| Crystal | Space group | Case | Method | Result |
|---|---|---|---|---|
| SrCaAuBi | F$\bar{4}$3m | - | r2SCAN+rVV10 | phonon contribution to the entropy (T = 50 K) 52.4 J/(mol K); phonon contribution to the entropy (T = 100 K) 104.0 J/(mol K); phonon contribution to the entropy (T = 200 K) 167.6 J/(mol K); phonon contribution to the entropy (T = 298 K) 206.0 J/(mol K); phonon contribution to the entropy (T = 600 K) 275.2 J/(mol K); phonon contribution to the entropy (T = 1000 K) 326.0 J/(mol K) |
| GdCuO$_{2}$ | P6$_{3}$/mmc | - | r²SCAN | constant-volume heat capacity (Cv, 50 K) 23.6 J/(mol K); constant-volume heat capacity (Cv, 100 K) 44.8 J/(mol K); constant-volume heat capacity (Cv, 200 K) 70.0 J/(mol K); constant-volume heat capacity (Cv, 298 K) 82.4 J/(mol K); constant-volume heat capacity (Cv, 600 K) 94.4 J/(mol K); constant-volume heat capacity (Cv, 1000 K) 97.6 J/(mol K) |
| Ga2V3O8 | C2/c | - | r2SCAN+U | constant-volume heat capacity (Cv, 50 K) 22 J/(mol K); constant-volume heat capacity (Cv, 100 K) 78 J/(mol K); constant-volume heat capacity (Cv, 200 K) 178 J/(mol K); constant-volume heat capacity (Cv, 298 K) 237 J/(mol K); constant-volume heat capacity (Cv, 600 K) 296 J/(mol K); constant-volume heat capacity (Cv, 1000 K) 313 J/(mol K) |
| RhIn$_{2}$ | P4/mmm | - | PBEsol+DMFT | Sommerfeld coefficient γ 3.534 mJ/(mol K²) |
| Ca$_{2}$PdAu$_{3}$Zn$_{4}$ | P$\bar{4}$m2 | - | r²SCAN | hull distance 39 meV atom⁻¹; cohesive energy E$_{c}$ 3.00 eV atom⁻¹; density of states at the Fermi level 0.39 per eV per atom; γ$_{bare}$ 9.2 mJ/(mol K²); D$_{calc}$ 8.92 g/cc; formation energy per atom including spin-orbit coupling -0.571 eV atom⁻¹ |
| Cu$_{2}$In$_{2}$O$_{5}$ | Pna2$_{1}$ | - | r²SCAN | constant-volume heat capacity (Cv, 50 K) 28.8 J/(mol K); constant-volume heat capacity (Cv, 100 K) 75.6 J/(mol K); constant-volume heat capacity (Cv, 200 K) 144.0 J/(mol K); constant-volume heat capacity (Cv, 298 K) 179.1 J/(mol K); constant-volume heat capacity (Cv, 600 K) 211.5 J/(mol K); constant-volume heat capacity (Cv, 1000 K) 219.6 J/(mol K) |
| (100)-oriented GdRuSi surface | P4/nmm | 4.2-Å-thick slab | PBEsol+DMFT | Sommerfeld coefficient γ 8.382 mJ/(mol K²) |
| YVFe$_{11}$ | Imm2 | - | r²SCAN | hull distance 27 meV atom⁻¹; cohesive energy E$_{c}$ 4.65 eV atom⁻¹; density of states at the Fermi level 0.43 per eV per atom; γ$_{bare}$ 13.1 mJ/(mol K²); D$_{calc}$ 7.24 g/cc |
| ErAsTe | Pnma | - | r²SCAN | constant-volume heat capacity (Cv, 50 K) 31.8 J/(mol K); constant-volume heat capacity (Cv, 100 K) 57.6 J/(mol K); constant-volume heat capacity (Cv, 200 K) 69.9 J/(mol K); constant-volume heat capacity (Cv, 298 K) 72.6 J/(mol K); constant-volume heat capacity (Cv, 600 K) 74.1 J/(mol K); constant-volume heat capacity (Cv, 1000 K) 74.7 J/(mol K) |
| Ti$_{8}$Zn$_{3}$Pt | C2/m | - | PBEsol+DMFT | Sommerfeld coefficient γ 26.10 mJ/(mol K²) |
| NaBiFeNbO$_{6}$ | R3 | - | a learned potential, harmonic, at constant volume, without any electrons' part, on a structure that the potential relaxed and DFT didn't | constant-volume heat capacity C$_{V}$ at 298 K (MLIP, harmonic approximation) 199 J/(mol K) |
| Sr2RhZn | R3m | - | PBEsol+DMFT | Sommerfeld coefficient γ 7.748 mJ/(mol K²) |